Crystal  Space group  Theory  Remark  Result
hexagonal AlBBe  P-6m2, No. 187  r2SCAN meta-GGA  -  D_calc 2.70 g/cc; atomization energy per atom 4.33 eV atom⁻¹; total density of states (TDOS) at EF 0.208 per eV per atom
non-crystalline Ge16As17Se67  -  r2SCAN+rVV10  a learned potential made the glass  material density 4.254 g/cc; Young's modulus 13.925 GPa; mean coordination number 2.497; mean nearest-neighbour bond distance 2.398 Å; formation energy E_f -0.116 eV atom⁻¹
Ag2Sb2Se3S3  Cm  r2SCAN meta-GGA  -  D_calc 5.551 g/cc; average nearest-neighbor distance ⟨dNN⟩ 2.473 Å; lattice parameter a 13.98 Å; lattice parameter b 3.956 Å; unit-cell parameter c 8.569 Å; lattice parameter β (conventional cell) 90.06 deg
tetragonal Al5Cu4Mn  P4/mmm, No. 123  DFT (PBEsol)  -  D_calc 5.787 g/cc; average nearest-neighbor distance ⟨dNN⟩ 2.529 Å; lattice parameter a 2.967 Å; unit-cell parameter c 14.48 Å; average nearest-neighbor distance at the 12-coordinate Al site 2.676 Å
La3Nb2Ge2  P2/m  r2SCAN meta-GGA  -  D_calc 6.78 g/cc; decomposition energy (negative if stable) 110 meV atom⁻¹; atomization energy per atom 5.17 eV atom⁻¹; total density of states (TDOS) at EF 0.73 per eV per atom
orthorhombic LaO7TaY2  Cmcm, No. 63  r2SCAN+rVV10  -  D_calc 6.74 g/cc; decomposition energy (negative if stable) -30 meV atom⁻¹; atomization energy per atom 7.52 eV atom⁻¹
non-crystalline 73.1ZnO·19.8In2O3·7.2WO3  -  r2SCAN+rVV10  a learned potential made the glass  material density 6.24 g/cc
hexagonal Be3O4Sr  P-62c, No. 190  r2SCAN meta-GGA  -  D_calc 3.65 g/cc; decomposition energy (negative if stable) -10 meV atom⁻¹; atomization energy per atom 6.06 eV atom⁻¹
rhombohedral CuSi3  R-3m, No. 166  r2SCAN meta-GGA  -  D_calc 3.45 g/cc; decomposition energy (negative if stable) 184 meV atom⁻¹; atomization energy per atom 4.32 eV atom⁻¹; total density of states (TDOS) at EF 0.18 per eV per atom
Ti5HgB8  R-3m  r2SCAN meta-GGA  -  D_calc 6.25 g/cc; decomposition energy (negative if stable) 4 meV atom⁻¹; atomization energy per atom 6.21 eV atom⁻¹; total density of states (TDOS) at EF 0.23 per eV per atom
rhombohedral GaIrSe3  R3m, No. 160  r2SCAN+rVV10  -  D_calc 7.56 g/cc; atomization energy per atom 4.25 eV atom⁻¹
non-crystalline Ge22S78  -  r2SCAN+rVV10  a learned potential made the glass  material density 2.39 g/cc